formula; space group; method; result
tetragonal Ca₂Cs₃I₂Br₅; No. 139; r²SCAN+rVV10; ΔHf -2.13 eV atom⁻¹
monoclinic Zn₂Ca₂P₃; No. 12; HSE06+SOC; "thermoelectric power of the undoped crystal at 600 K 15 μV/K; thermoelectric power of the undoped crystal at 900 K 8 μV/K"